Computed values

We ran GGA-PBEsol on the lutetium titanium niobium oxide Lu2TiNbO7 (#8) (remark: another spin order may be lower) and found that its net moment per formula unit is 1.00 μB.
When hexagonal rhenium diboride (#194) is calculated with GGA-PBEsol, the net moment per formula unit is 0.00 μB.
We ran optB86b-vdW on Mn2PtCu intermetallic (#22) (remark: not the ground state) and found that its magnetic moment is 7.80 μB per formula unit.
When TaFe3Ni12 intermetallic (#123) is calculated with r²SCAN, the total spin moment per formula unit is 0.00 μB.
When ThNI (P4/nmm) is calculated with HSE06+D3, the total spin moment is 0.00 μB/formula unit.
When Hf2Zr2C3Cl2 (#164) is calculated with r2SCAN+rVV10, the magnetic moment is 0.00 μB/formula unit.
We ran r²SCAN on Pd3Zn23 (Pm) and found that its magnetic moment is 0.00 μB/formula unit.
When the sodium mercury indium sulfide NaHg2InS4 (#121) is calculated with r²SCAN, the magnetic moment is 0.00 μB per formula unit.